Simulation summary

We ran r²SCAN on intermetallic Sc2Pt2Ga (Immm) and found that its interband ε2 at 3 eV is 11 and its interband ε2 at 5 eV is 8.5.
We ran r²SCAN on HfZr2Ru5B2 (hafnium zirconium ruthenium boride) (P4/mbm) and found that its interband ε2 at 0.5 eV is 38, its interband ε2 at 0.75 eV is 39, its interband ε2 at 1 eV is 23, its interband ε2 at 1.25 eV is 19, its interband ε2 at 1.5 eV is 16 and its interband ε2 at 2 eV is 19.
We ran r2SCAN+rVV10 on BaAg2BiSb (barium silver bismuth antimonide) (P4/nmm) and found that its interband ε2 at 0.5 eV is 19, its interband ε2 at 0.75 eV is 22, its interband ε2 at 1 eV is 11, its interband ε2 at 1.25 eV is 7.0, its interband ε2 at 1.5 eV is 5.5 and its interband ε2 at 2 eV is 12.
When Pt3Ag2 (I4/mmm) is calculated with r²SCAN, the interband ε2 at 0.5 eV is 75, the interband ε2 at 0.75 eV is 50, the interband ε2 at 1 eV is 37, the interband ε2 at 1.25 eV is 33, the interband ε2 at 1.5 eV is 31 and the interband ε2 at 2 eV is 19.
When Nb2IrPd2 (Immm) is calculated with r²SCAN, the interband ε2 at 0.5 eV is 60, the interband ε2 at 0.75 eV is 32, the interband ε2 at 1 eV is 31, the interband ε2 at 1.25 eV is 29, the interband ε2 at 1.5 eV is 26 and the interband ε2 at 2 eV is 28.
We ran r²SCAN on Pt6In2H (platinum indium hydride) (Fm-3m) and found that its interband ε2 at 3 eV is 13 and its interband ε2 at 5 eV is 6.2.
When intermetallic LaY2Mg6 (P6/mmm) is calculated with r²SCAN, the interband ε2 at 0.5 eV is 67, the interband ε2 at 0.75 eV is 57, the interband ε2 at 1 eV is 45, the interband ε2 at 1.25 eV is 28, the interband ε2 at 1.5 eV is 21 and the interband ε2 at 2 eV is 16.
When YbCmO4 (R-3m) is calculated with r²SCAN, the interband ε2 at 0.5 eV is 30, the interband ε2 at 0.75 eV is 14, the interband ε2 at 1 eV is 6.2, the interband ε2 at 1.25 eV is 4.1, the interband ε2 at 1.5 eV is 4.1 and the interband ε2 at 2 eV is 4.4.
We ran r²SCAN on intermetallic La6FeIn2 (I4/mmm) and found that its interband ε2 at 0.5 eV is 56, its interband ε2 at 0.75 eV is 46, its interband ε2 at 1 eV is 33, its interband ε2 at 1.25 eV is 28, its interband ε2 at 1.5 eV is 28 and its interband ε2 at 2 eV is 21.
We ran r²SCAN on Ag8Te2S (C2/m) and found that its interband ε2 at 0.5 eV is 20, its interband ε2 at 0.75 eV is 17, its interband ε2 at 1 eV is 13, its interband ε2 at 1.25 eV is 9.6, its interband ε2 at 1.5 eV is 9.1 and its interband ε2 at 2 eV is 7.8.
We ran r²SCAN on intermetallic LaTi2Ni2 (I4/mmm) and found that its interband ε2 at 3 eV is 14 and its interband ε2 at 5 eV is 9.3.
We ran r²SCAN on NiPtGa (Pnma) and found that its interband ε2 at 0.5 eV is 52, its interband ε2 at 0.75 eV is 37, its interband ε2 at 1 eV is 39, its interband ε2 at 1.25 eV is 39, its interband ε2 at 1.5 eV is 30 and its interband ε2 at 2 eV is 21.
When intermetallic CaScRh2 (P4/mmm) is calculated with r²SCAN, the interband ε2 at 0.5 eV is 34, the interband ε2 at 0.75 eV is 36, the interband ε2 at 1 eV is 31, the interband ε2 at 1.25 eV is 21, the interband ε2 at 1.5 eV is 16 and the interband ε2 at 2 eV is 10.
We ran r²SCAN on intermetallic Sc2GaAl (Pmma) and found that its interband ε2 at 3 eV is 14 and its interband ε2 at 5 eV is 7.3.
We ran r²SCAN on YCuSi3 (yttrium copper silicide) (P2/m) and found that its interband ε2 at 0.5 eV is 61, its interband ε2 at 0.75 eV is 48, its interband ε2 at 1 eV is 33, its interband ε2 at 1.25 eV is 30, its interband ε2 at 1.5 eV is 25 and its interband ε2 at 2 eV is 24.
We ran r²SCAN on A15 Nb3Te and found that its interband ε2 at 0.5 eV is 34, its interband ε2 at 0.75 eV is 27, its interband ε2 at 1 eV is 32, its interband ε2 at 1.25 eV is 40, its interband ε2 at 1.5 eV is 40 and its interband ε2 at 2 eV is 43.
We ran r²SCAN on intermetallic NiRuZnSn (F-43m) and found that its interband ε2 at 3 eV is 9.7 and its interband ε2 at 5 eV is 10.
When YCoP (I41md) is calculated with r²SCAN, the interband ε2 at 3 eV is 4.5 and the interband ε2 at 5 eV is 8.5.
When Zr5Si2Se2 (Cmce) is calculated with r²SCAN, the interband ε2 at 0.5 eV is 95, the interband ε2 at 0.75 eV is 49, the interband ε2 at 1 eV is 35, the interband ε2 at 1.25 eV is 32, the interband ε2 at 1.5 eV is 26 and the interband ε2 at 2 eV is 17.
When intermetallic SrMg4Au (Pmma) is calculated with r²SCAN, the interband ε2 at 0.5 eV is 82, the interband ε2 at 0.75 eV is 44, the interband ε2 at 1 eV is 30, the interband ε2 at 1.25 eV is 27, the interband ε2 at 1.5 eV is 25 and the interband ε2 at 2 eV is 15.
When intermetallic Sc3Mg2Ag4 (P-3m1) is calculated with r²SCAN, the interband ε2 at 0.5 eV is 111, the interband ε2 at 0.75 eV is 54, the interband ε2 at 1 eV is 32, the interband ε2 at 1.25 eV is 21, the interband ε2 at 1.5 eV is 15 and the interband ε2 at 2 eV is 11.
When Sc6SbSe2S3 (C2/m) is calculated with r²SCAN, the interband ε2 at 0.5 eV is 57, the interband ε2 at 0.75 eV is 19, the interband ε2 at 1 eV is 9.1, the interband ε2 at 1.25 eV is 16, the interband ε2 at 1.5 eV is 16 and the interband ε2 at 2 eV is 7.6.
We ran r²SCAN on intermetallic SrMgZn2Ga (Imm2) and found that its interband ε2 at 3 eV is 9.7 and its interband ε2 at 5 eV is 3.6.
We ran r²SCAN on Zr2Rh4In3 (C2/m) and found that its interband ε2 at 0.5 eV is 31, its interband ε2 at 0.75 eV is 27, its interband ε2 at 1 eV is 24, its interband ε2 at 1.25 eV is 22, its interband ε2 at 1.5 eV is 23 and its interband ε2 at 2 eV is 21.
We ran r²SCAN on intermetallic Ba4YZn5 (P4/mmm) and found that its interband ε2 at 3 eV is 4.4 and its interband ε2 at 5 eV is 3.5.
We ran r²SCAN on Sc3IrAl3Si2 (scandium iridium aluminum silicide) (P-62m) and found that its interband ε2 at 0.5 eV is 13, its interband ε2 at 0.75 eV is 7.3, its interband ε2 at 1 eV is 12, its interband ε2 at 1.25 eV is 24, its interband ε2 at 1.5 eV is 20 and its interband ε2 at 2 eV is 22.
We ran r²SCAN on Y4PdS3 (yttrium palladium sulfide) (Cmmm) and found that its interband ε2 at 3 eV is 4.8 and its interband ε2 at 5 eV is 5.2.
We ran r²SCAN on intermetallic Mg3Ag6In2 (C2/m) and found that its interband ε2 at 3 eV is 8.6 and its interband ε2 at 5 eV is 2.3.
When HoAsSe (Pnma) is calculated with r²SCAN, the interband ε2 at 3 eV is 6.1 and the interband ε2 at 5 eV is 10.
When intermetallic BaAg6In12 (R-3m) is calculated with r²SCAN, the interband ε2 at 3 eV is 6.9 and the interband ε2 at 5 eV is 1.8.
We ran r2SCAN+rVV10 on Sr2Pd3Sb3 (strontium palladium antimonide) (Immm) and found that its interband ε2 at 3 eV is 9.4 and its interband ε2 at 5 eV is 6.6.
We ran r²SCAN on intermetallic Ba3Pt2Au (Cmmm) and found that its interband ε2 at 3 eV is 13 and its interband ε2 at 5 eV is 6.3.